Calculated properties

We ran r2SCAN+rVV10 on AuSrSb (space group No. 109) and found that its energy above hull (E_hull) is 75 meV atom⁻¹, its atomisation energy per atom is 3.78 eV/atom, its density of states at the Fermi energy is 0.28 per eV per atom, its γ_bare is 1.98 mJ/(mol K²), its calculated density is 7.94 g cm⁻³ and its ΔHf (incl. SOC) is -0.934 eV/atom.
When Ni₉Fe₂Mo (space group No. 123) is calculated with r²SCAN, the energy above hull (E_hull) is 45 meV atom⁻¹, the atomisation energy per atom is 4.80 eV/atom, the density of states at the Fermi energy is 0.65 per eV per atom, the γ_bare is 18.4 mJ/(mol K²) and the calculated density is 9.17 g cm⁻³.
We ran PBEsol+DMFT on the (0001) surface of CrCo3 (space group P63/mmc) (5.9 Å film) and found that its Sommerfeld parameter γ is 26.860 mJ/(mol K²).
We ran r2SCAN+rVV10 on Bi₂Zr (space group No. 12) and found that its energy above hull (E_hull) is 35 meV atom⁻¹, its atomisation energy per atom is 4.04 eV/atom, its density of states at the Fermi energy is 0.30 per eV per atom, its γ_bare is 2.16 mJ/(mol K²), its calculated density is 10.32 g cm⁻³ and its ΔHf (incl. SOC) is -0.325 eV/atom.
When Cr₂V₂C₃ (space group No. 63) (double counting: fixed, bands: r2scan, kelvin: 600) is calculated with r2SCAN+DMFT at 600 K with a fixed double counting, the electronic heat capacity coefficient by DMFT is 19.18 mJ/(mol K²).
When SnPtSr (space group No. 62) is calculated with ab initio molecular dynamics (r2SCAN+rVV10, at a learned potential's melting point), the AIMD enthalpy change on melting is 74.4 kJ/mol, the relative volume change upon fusion is 11.6 %, the mean atomic volume of the crystal at the computed melting point from first-principles molecular dynamics is 25.89 A^3/atom, the density ρ in the molten state at the predicted melting temperature (ab initio MD) is 7.69 g cm⁻³, the mean self-diffusion coefficient D of the liquid at the calculated melting temperature from ab initio molecular dynamics is 0.8 10⁻⁵ cm²/s and the liquid-phase Fermi-level DOS from first-principles molecular dynamics at the computed melting point is 0.48 per eV and atom.
We ran r²SCAN on Rh₅Co (space group No. 47) and found that its energy above hull (E_hull) is 40 meV atom⁻¹, its atomisation energy per atom is 5.29 eV/atom, its density of states at the Fermi energy is 1.28 per eV per atom, its γ_bare is 18.12 mJ/(mol K²) and its calculated density is 11.88 g cm⁻³.
When MgCr₂O₁₀P₂ (space group No. 70) is calculated with r2SCAN+U, the energy above hull (E_hull) is 83 meV atom⁻¹, the density of states at the Fermi energy is 0.09 per eV per atom, the γ_bare is 3.1 mJ/(mol K²) and the calculated density is 3.78 g cm⁻³.
When CuNiLa₂As₂ (space group No. 187) is calculated with PBEsol+DMFT, the Sommerfeld parameter γ is 13.422 mJ/(mol K²).
When Cu₄Th₃P₄O₂ (space group No. 139) is calculated with r²SCAN, the energy above hull (E_hull) is 59 meV atom⁻¹, the atomisation energy per atom is 5.68 eV/atom, the density of states at the Fermi energy is 0.20 per eV per atom, the γ_bare is 6.2 mJ/(mol K²), the calculated density is 8.78 g cm⁻³ and the ΔHf (incl. SOC) is -1.628 eV/atom.
We ran r2SCAN+rVV10 on CuPb₂Cs₃Cl₉ (space group No. 164) and found that its energy above hull (E_hull) is 24 meV atom⁻¹, its atomisation energy per atom is 3.33 eV/atom, its density of states at the Fermi energy is 0.13 per eV per atom, its γ_bare is 4.8 mJ/(mol K²), its calculated density is 4.35 g cm⁻³ and its ΔHf (incl. SOC) is -1.658 eV/atom.
When InAuTi₂ (space group No. 47) is calculated with r²SCAN, the energy above hull (E_hull) is 26 meV atom⁻¹, the atomisation energy per atom is 4.17 eV/atom, the density of states at the Fermi energy is 0.62 per eV per atom, the γ_bare is 5.80 mJ/(mol K²), the calculated density is 9.41 g cm⁻³ and the ΔHf (incl. SOC) is -0.396 eV/atom.
We ran r²SCAN on TaZrO₄ (space group No. 14) and found that its energy above hull (E_hull) is 117 meV atom⁻¹, its atomisation energy per atom is 7.37 eV/atom, its density of states at the Fermi energy is 0.49 per eV per atom, its γ_bare is 6.90 mJ/(mol K²), its calculated density is 7.54 g cm⁻³ and its ΔHf (incl. SOC) is -3.199 eV/atom.
When Hf4NbS8Te2 (space group P3m1) (+2% uniaxial strain along [11-20]) is calculated with PBEsol+DMFT, the Sommerfeld parameter γ is 12.62 mJ/(mol K²).
We ran r²SCAN on GaRu₅Hf₂B₂ (space group No. 127) and found that its energy above hull (E_hull) is 0.0 meV atom⁻¹, its atomisation energy per atom is 6.65 eV/atom, its density of states at the Fermi energy is 0.58 per eV per atom, its γ_bare is 13.7 mJ/(mol K²), its calculated density is 12.01 g cm⁻³ and its ΔHf (incl. SOC) is -0.704 eV/atom.
When a PdZrSb(001) slab (space group No. 62) (4.0 Å thick layer) is calculated with PBEsol+DMFT, the Sommerfeld parameter γ is 6.957 mJ/(mol K²).
We ran r²SCAN on Au₂EuSrP₂ (space group No. 164) and found that its energy above hull (E_hull) is 2 meV atom⁻¹, its atomisation energy per atom is 3.99 eV/atom, its density of states at the Fermi energy is 0.13 per eV per atom, its γ_bare is 1.92 mJ/(mol K²), its calculated density is 8.52 g cm⁻³ and its ΔHf (incl. SOC) is -1.071 eV/atom.
We ran r²SCAN on AlMgY (space group No. 74) and found that its energy above hull (E_hull) is 45 meV atom⁻¹, its atomisation energy per atom is 3.46 eV/atom, its density of states at the Fermi energy is 0.63 per eV per atom, its γ_bare is 4.47 mJ/(mol K²) and its calculated density is 3.42 g cm⁻³.
When Sr2NiIn2 (space group C2/m) is calculated with r²SCAN, the energy above hull (E_hull) is 81 meV atom⁻¹, the atomisation energy per atom is 2.98 eV/atom, the density of states at the Fermi energy is 0.56 per eV per atom, the γ_bare is 6.65 mJ/(mol K²) and the calculated density is 5.37 g cm⁻³.
When Nb₂PdS₆ (space group No. 12) is calculated with PBEsol+DMFT, the Sommerfeld parameter γ is 4.446 mJ/(mol K²).
We ran r²SCAN on Pd₄Ce₃Si₄ (space group No. 71) and found that its energy above hull (E_hull) is 0.0 meV atom⁻¹, its atomisation energy per atom is 5.22 eV/atom, its density of states at the Fermi energy is 0.90 per eV per atom, its γ_bare is 23.4 mJ/(mol K²) and its calculated density is 7.31 g cm⁻³.
When ilmenite-type CdGeO₃ is calculated with r²SCAN, the molar heat capacity at constant volume at 50 K is 15.5 J/(mol K), the molar heat capacity at constant volume at 100 K is 38.0 J/(mol K), the molar heat capacity at constant volume at 200 K is 74.0 J/(mol K), the molar heat capacity at constant volume at 298 K is 94.0 J/(mol K), the molar heat capacity at constant volume at 600 K is 115.0 J/(mol K) and the molar heat capacity at constant volume at 1000 K is 121.0 J/(mol K).
We ran PBEsol+DMFT on Al₃PtFe₂ (space group No. 123) and found that its Sommerfeld parameter γ is 19.062 mJ/(mol K²).
When Ti₁₃Se₂₄ (space group No. 2) is calculated with r²SCAN, the energy above hull (E_hull) is 0.0 meV atom⁻¹, the atomisation energy per atom is 4.60 eV/atom, the density of states at the Fermi energy is 0.41 per eV per atom, the γ_bare is 35.9 mJ/(mol K²) and the calculated density is 5.11 g cm⁻³.
We ran r²SCAN on Ba2MgAl (space group Imm2) and found that its energy above hull (E_hull) is 77 meV atom⁻¹, its atomisation energy per atom is 2.43 eV/atom, its density of states at the Fermi energy is 0.52 per eV per atom, its γ_bare is 4.96 mJ/(mol K²) and its calculated density is 3.63 g cm⁻³.
We ran r²SCAN on In₂AuAg₃ (space group No. 65) and found that its energy above hull (E_hull) is 82 meV atom⁻¹, its atomisation energy per atom is 2.88 eV/atom, its density of states at the Fermi energy is 0.30 per eV per atom, its γ_bare is 4.20 mJ/(mol K²), its calculated density is 10.93 g cm⁻³ and its ΔHf (incl. SOC) is -0.075 eV/atom.
When Rh₂ZnSe₄ (space group No. 227) is calculated with r²SCAN, the molar heat capacity at constant volume at 50 K is 39.9 J/(mol K), the molar heat capacity at constant volume at 100 K is 103.6 J/(mol K), the molar heat capacity at constant volume at 200 K is 150.5 J/(mol K), the molar heat capacity at constant volume at 298 K is 163.1 J/(mol K), the molar heat capacity at constant volume at 600 K is 171.5 J/(mol K) and the molar heat capacity at constant volume at 1000 K is 173.6 J/(mol K).
We ran r²SCAN on Zr2NbRu3 (space group Cmmm) and found that its energy above hull (E_hull) is 38 meV atom⁻¹, its atomisation energy per atom is 6.66 eV/atom, its density of states at the Fermi energy is 0.61 per eV per atom, its γ_bare is 8.64 mJ/(mol K²) and its calculated density is 9.56 g cm⁻³.
When Au₃RhMg₂ (space group No. 6) is calculated with r²SCAN, the energy above hull (E_hull) is 94 meV atom⁻¹, the atomisation energy per atom is 3.56 eV/atom, the density of states at the Fermi energy is 0.43 per eV per atom, the γ_bare is 6.06 mJ/(mol K²), the calculated density is 12.3 g cm⁻³ and the ΔHf (incl. SOC) is -0.385 eV/atom.
When Cr6AlGe (space group Pm-3) is calculated with PBEsol+DMFT, the Sommerfeld parameter γ is 19.144 mJ/(mol K²).
We ran PBEsol+DMFT on Co₆Ti₂ZrGe₃ (space group No. 71) and found that its Sommerfeld parameter γ is 77.03 mJ/(mol K²).
When GeO₂ (space group No. 40) is calculated with r²SCAN, the molar heat capacity at constant volume at 50 K is 10.2 J/(mol K), the molar heat capacity at constant volume at 100 K is 23.4 J/(mol K), the molar heat capacity at constant volume at 200 K is 41.4 J/(mol K), the molar heat capacity at constant volume at 298 K is 52.2 J/(mol K), the molar heat capacity at constant volume at 600 K is 66.6 J/(mol K) and the molar heat capacity at constant volume at 1000 K is 71.4 J/(mol K). When GeO2 (hexagonal, P3121) is measured, the heat capacity is 12.45 cal/(mol K) (298.15 K).